DFT results

Within r2SCAN+rVV10 with HSE06 band edges, Ti on Sn's site in ilmenite-type TiSnO3 in R-3 (remark: further charges may be stable) is found to have a zero-phonon line (ZPL) for hole capture at q = +1 of 1.28 eV, a relaxation energy for hole capture in charge state +1 of 0.80 eV, a mean phonon energy ħω for hole capture at q = +1 of 71 meV, a lower-bound Huang-Rhys factor for capture of a hole by the defect with charge +1 of 11.3 and a classical hole capture barrier (q = +1) of 0.07 eV.